{"compound": "Ca₃N₂", "space_group": "R3̄c", "system": "Vac_N center, in the growth that favours it most", "method": "r²SCAN with HSE06 band edges", "remark": "further charges may be stable", "formation energy with the Fermi level at midgap [eV]": 0.39}